Simulation summary

r2SCAN run on Sr₅Nb₅O₁₇ (110) surface in Pnnm, orthorhombic, outermost layer O (out of NbO), subsurface O, O (out of SrO₂), Nb₂O₃ (out of Nb₂O₄), Sr₂O (out of Sr₂O₂) and Nb₂O₄ and, on the other side, outermost layer O (out of Sr₂O₂), subsurface O (out of Nb₂O₄), SrO (out of SrO₂), O, Sr, Nb, 3 O, Nb (out of NbO) and Sr₂O₂ finished: averaged surface energy E_surf = 1.30 J/m2, mean direction-averaged surface stress (tensile positive) = 1.0 N/m
r2SCAN+U run on GaCrTeO₆ (101) surface in P4₂nm, tetragonal, outermost layer O, subsurface Cr and, on the other side, outermost layer O, subsurface Ga finished: averaged surface energy E_surf = 1.51 J/m2, position of filled surface states above the valence band edge = 0.46 eV, mean direction-averaged surface stress (tensile positive) = -0.5 N/m
r2SCAN run on HoCuSi (10-10) surface in P6₃/mmc, hexagonal, outermost layer 2 Ho, subsurface CuSi and, on the other side, outermost layer CuSi, subsurface CuSi finished: averaged surface energy E_surf = 2.01 J/m2, mean direction-averaged surface stress (tensile positive) = 1.1 N/m
r2SCAN run on Rb3MnH5 in I4/mcm, (110) surface, ending in Rb2H2 over Rb and, on the other side, ending in Rb over 2 H finished: averaged surface energy E_surf = 0.28 J/m2, position of filled surface states above the valence band edge = 0.24 eV, mean direction-averaged surface stress (tensile positive) = 0.1 N/m
r2SCAN run on Hf2MnFe3 in R-3m, (01-12) surface, ending in half a plane of Hf over MnFe and, on the other side, ending in half a plane of Hf over 2 Fe finished: averaged surface energy E_surf = 2.61 J/m2, mean direction-averaged surface stress (tensile positive) = 1.1 N/m
r2SCAN run on La₂₁Mn₈Sn₇C₁₂ (100) surface in Fm-3m, cubic, outermost layer half a layer of C, subsurface 4 La and, on the other side, outermost layer half a layer of C, subsurface La₅Sn₅ finished: averaged surface energy E_surf = 0.92 J/m2, mean direction-averaged surface stress (tensile positive) = 0.6 N/m
r2SCAN run on BaTiO₃ (100) surface in Amm2, orthorhombic, outermost layer TiO₂, subsurface BaO and, on the other side, outermost layer BaO, subsurface TiO₂ finished: averaged surface energy E_surf = 1.13 J/m2, position of filled surface states above the valence band edge = 0.79 eV, mean direction-averaged surface stress (tensile positive) = 1.9 N/m
r2SCAN run on Mg4PdPt2Ag in R-3m, (0001) surface, ending in Ag over Mg and, on the other side, ending in Mg over Pt finished: averaged surface energy E_surf = 1.18 J/m2, mean direction-averaged surface stress (tensile positive) = 1.3 N/m
r2SCAN+rVV10 run on GaAl4Sb5 in Imm2, (011) surface, ending in half a plane of Sb over Al, Sb, Al, Sb, Al, Sb and Al and, on the other side, ending in half a plane of Sb over Ga finished: averaged surface energy E_surf = 0.98 J/m2, mean direction-averaged surface stress (tensile positive) = 0.6 N/m
r2SCAN run on Ho2Al in Pnma, (100) surface, ending in half a plane of Ho over Ho and, on the other side, ending in half a plane of Ho over Ho and Al finished: averaged surface energy E_surf = 1.30 J/m2, mean direction-averaged surface stress (tensile positive) = 1.0 N/m
r2SCAN run on Mg2Ni3Ga in R-3m, (0001) surface, ending in Ga over Mg and, on the other side, ending in Mg over 3 Ni finished: averaged surface energy E_surf = 1.72 J/m2, mean direction-averaged surface stress (tensile positive) = 2.2 N/m
r2SCAN run on TaFeCoGa in F-43m, (100) surface, ending in FeCo over TaGa and, on the other side, ending in TaGa over FeCo finished: averaged surface energy E_surf = 2.74 J/m2, mean direction-averaged surface stress (tensile positive) = 4.5 N/m
r2SCAN run on YMg₂Ni₉ (10-11) surface in R-3m, rhombohedral, outermost layer Y, subsurface Ni and, on the other side, outermost layer Ni, subsurface Mg finished: averaged surface energy E_surf = 1.96 J/m2, mean direction-averaged surface stress (tensile positive) = 1.5 N/m
r2SCAN run on Zr6ZnSn in Pm-3, (100) surface, ending in Zr2Zn over Zr and, on the other side, ending in Zr over Zr2Sn finished: averaged surface energy E_surf = 1.74 J/m2, mean direction-averaged surface stress (tensile positive) = 1.6 N/m
r2SCAN run on FeNi3 in C2/m, (100) surface, ending in FeNi over 2 Ni and, on the other side, ending in 2 Ni over FeNi finished: averaged surface energy E_surf = 2.14 J/m2, mean direction-averaged surface stress (tensile positive) = 2.3 N/m
r2SCAN run on Sr₂Pd₂Al (111) surface in Fdd2, orthorhombic, outermost layer half a layer of SrPd, subsurface Sr finished: averaged surface energy E_surf = 0.81 J/m2, mean direction-averaged surface stress (tensile positive) = 0.8 N/m
r2SCAN run on KSb₄F₁₃ (110) surface in I-4, tetragonal, outermost layer half a layer of K, subsurface F finished: averaged surface energy E_surf = 0.22 J/m2, mean direction-averaged surface stress (tensile positive) = -0.2 N/m
r2SCAN run on Fe₃GaGe₂ (10-11) surface in P6/mmm, hexagonal, outermost layer Ge, subsurface FeGa and, on the other side, outermost layer 2 Fe, subsurface Ge finished: averaged surface energy E_surf = 1.80 J/m2, mean direction-averaged surface stress (tensile positive) = 1.0 N/m
r2SCAN run on Sc6GeS4 in Cmcm, (001) surface, ending in half a plane of S over Sc and S and, on the other side, ending in half a plane of S over Sc finished: averaged surface energy E_surf = 1.09 J/m2, mean direction-averaged surface stress (tensile positive) = 1.1 N/m
r2SCAN run on cubic antiperovskite Mn₃CuN (111) surface, outermost layer Mn₃Cu, subsurface N and, on the other side, outermost layer N, subsurface Mn₃Cu finished: averaged surface energy E_surf = 1.94 J/m2, mean direction-averaged surface stress (tensile positive) = 0.5 N/m
r2SCAN+rVV10 run on AuI in P42/ncm, (100) surface, ending in half a plane of Au over I finished: averaged surface energy E_surf = 0.30 J/m2, mean direction-averaged surface stress (tensile positive) = -0.4 N/m
r2SCAN run on BaIrAl₉ (10-10) surface in P6₃/mmc, hexagonal, outermost layer 2 Ba, subsurface Al and, on the other side, outermost layer Al, subsurface 4 Al finished: averaged surface energy E_surf = 1.01 J/m2, mean direction-averaged surface stress (tensile positive) = 0.2 N/m
r2SCAN run on cubic Laves phase GdFe₂ (111) surface, outermost layer Fe, subsurface Gd and, on the other side, outermost layer Gd, subsurface 3 Fe finished: averaged surface energy E_surf = 1.53 J/m2, mean direction-averaged surface stress (tensile positive) = 2.5 N/m
r2SCAN run on Mg₄RhCu (101) surface in I422, tetragonal, outermost layer Mg, subsurface Cu and, on the other side, outermost layer Mg, subsurface Rh finished: averaged surface energy E_surf = 1.18 J/m2, mean direction-averaged surface stress (tensile positive) = 0.4 N/m